DFT results

With r²SCAN, we obtain for Pb3La5P (P6_3/mcm) (remark: metallic, and in good metals electrons carry most of the heat) a bulk/shear modulus ratio of 1.76, a longitudinal acoustic velocity of 3.50 km/s, a shear sound velocity of 1.99 km/s, an average sound velocity of 2.22 km/s, a Debye temperature of 206 K and a lower limit of lattice thermal conductivity of 0.41 W/(m·K).
Calculations on CrVS4 (P-6m2) with HSE yield a calculated min. direct gap of 0.86 eV.